[r2SCAN meta-GGA] Ga1 Sr2 Zn1 [P4/mmm]: formation energy per atom = -0.28 eV/atom
[r2SCAN meta-GGA] In2 Ni1 Pd1 [Pmmm], chemically ordered, Pmmm: formation energy per atom = -0.33 eV/atom
[DFT (PBEsol)] C1 N1 Re4 W2 [P-6m2]: formation energy per atom = -0.18 eV/atom
[r2SCAN+rVV10] B1 In1 Se5 Sn1 [P3]: formation energy per atom = -0.39 eV/atom
[r2SCAN meta-GGA] Nb3WCo2Ge3 [Amm2] (remark: doubtful): formation energy per atom = -0.33 eV/atom
[r2SCAN+rVV10] BeAl2Se4 [P-42m]: formation energy per atom = -0.98 eV/atom
[r2SCAN+rVV10] BaSeS2 [C2/c]: formation energy per atom = -1.22 eV/atom
[DFT-LDA] ScTaN2O [P4mm]: formation energy per atom = -2.05 eV/atom
[r2SCAN meta-GGA] V1 Zn8 Zr3 [R3m]: formation energy per atom = -0.31 eV/atom
[r2SCAN+rVV10] Cs2AuBr [P4/mmm]: formation energy per atom = -1.18 eV/atom
[SevenNet-0 (machine-learned potential)] N1 Sc3 [P63/mcm]: formation energy per atom = -0.99 eV/atom
[r2SCAN meta-GGA] Fe3 Rh1 Zr2 [P63/mmc]: formation energy per atom = -0.32 eV/atom
[r2SCAN meta-GGA] CoRh6Ga5 [Immm]: formation energy per atom = -0.64 eV/atom
[r2SCAN meta-GGA] Al3 O6 Sc1 [R-3]: formation energy per atom = -3.26 eV/atom
[r2SCAN+U] Mg2 Mn3 O8 [Pmn21]: formation energy per atom = -2.27 eV/atom
[DFT (PBEsol)] C6 Pb1 Si5 [Pmm2]: formation energy per atom = 0.09 eV/atom
[r2SCAN+U] Fe2 O5 W1 [Cc]: formation energy per atom = -1.84 eV/atom
[optB88-vdW] Al1 Ru1 Ti1 [Pmmm], superlattice period 1 + 1 (remark: doubtful: it includes the strain energy of another functional's geometry): formation energy per atom = -0.53 eV/atom
[rMS-RPBEl] Ca4 Cl5 Sb1 [Immm]: formation energy per atom = -1.97 eV/atom
[r2SCAN meta-GGA] Ga3 V1 Zn3 [R-3m]: formation energy per atom = -0.13 eV/atom
[r2SCAN meta-GGA] Ba3 Rh1 Se5 [P-62c]: formation energy per atom = -1.67 eV/atom
[r2SCAN+U] Ca2MnFeO5 [Pnma]: formation energy per atom = -2.55 eV/atom
[r2SCAN+U] NiCm2SnO6 [P21/c]: formation energy per atom = -2.66 eV/atom
[DFT (PBEsol)] Ba3 O1 Se4 Si1 [R3m]: formation energy per atom = -1.82 eV/atom
[r2SCAN meta-GGA] cubic iron germanide: formation energy per atom = 0.11 eV/atom
[RPA@r2SCAN] K1 Nb1 S2 [P-6m2]: formation energy per atom = -1.43 eV/atom
[r2SCAN meta-GGA] Al1 Co6 Ge1 [P4/mmm]: formation energy per atom = -0.13 eV/atom
[r2SCAN meta-GGA] Cu2 Ga1 Pt8 [C2/m]: formation energy per atom = -0.22 eV/atom
[revTPSS] tetragonal sodium thiophosphate [P-421c]: formation energy per atom = -0.95 eV/atom
[r2SCAN meta-GGA] L12 NiPt3: formation energy per atom = -0.09 eV/atom
[r2SCAN+rVV10] ordered Mg0.5Cd0.25Zn0.25Te [I-42m] (remark: doubtful: it includes the strain energy of another functional's geometry): formation energy per atom = -0.76 eV/atom
[r2SCAN meta-GGA] Ru1 Sc2 Zn1 [P4/mmm]: formation energy per atom = -0.56 eV/atom